A neutral O interstitial in KLi6IrO6 in R-3m (28-atom cell) was studied in r2SCAN, where its largest atomic shift in the host crystal equals 0.959 Å.

Within r2SCAN, a neutral O interstitial in VNbMo2O10 in P4mm (28-atom cell) is found to have a largest atomic shift in the host crystal of 1.140 Å.

Neutral argon at an interstitial site in Ta4Ni5Sn5 in No. 82 (supercell of 28 atoms) was studied in r2SCAN, where its largest atomic shift in the host crystal equals 0.182 Å.

Within r2SCAN, the neutral silicon vacancy (site 4 of 6) in Si3Ge2Sn in No. 1 (supercell of 48 atoms) is found to have a largest atomic shift in the host crystal of 2.259 Å.

A neutral C interstitial in LaRhPdSbAs in P4/nmm (30-atom cell) was studied in r2SCAN, where its largest atomic shift in the host crystal equals 0.322 Å.

Within r2SCAN, a neutral gallium self-interstitial in Ba4Ga2O in No. 11 (supercell of 28 atoms) is found to have a largest atomic shift in the host crystal of 1.621 Å.

Within r2SCAN, a neutral magnesium self-interstitial in Mg7Sc in No. 225 (supercell of 64 atoms) is found to have a largest atomic shift in the host crystal of 1.299 Å.

A neutral carbon self-interstitial in V4C3 in No. 65 (supercell of 28 atoms) was studied in r2SCAN, where its largest atomic shift in the host crystal equals 0.072 Å.